First-principles data

crystal  space group  case  theory  surface energy [J/m²]
Os2Re3ZrSc2  R-3m  (11-20) surface  DFT-r2SCAN  2.63